Calculated properties

tetragonal BaIn$_{4}$(112) surface in I4/mmm, In-terminated, with BaIn$_{2}$ beneath | r2SCAN | tensile surface stress averaged over directions: 1.5 N/m
Ti4AlBi2 (101) in I4/mcm, #140, Ti termination above Bi | r2SCAN | tensile surface stress averaged over directions: 0.4 N/m